Calculated properties

Task: estimate the r2SCAN meta-GGA result for Y4RhBi (space group P21/m).
Answer: energy above the ground-state hull 63 meV/atom, E_coh 4.71 eV atom⁻¹, density of states at the Fermi energy 0.72 per eV per atom, bare Sommerfeld coefficient 10.20 mJ/(mol K²), density 6.54 g/cm^3 and formation energy per atom including spin-orbit coupling -0.665 eV atom⁻¹